According to AM05, cubic Mg$_3$Se$_4$Zn (P$\bar{4}$3m, No. 215) has a volume of the unit cell of 205.9 Å³ and a number of formula units Z of 1.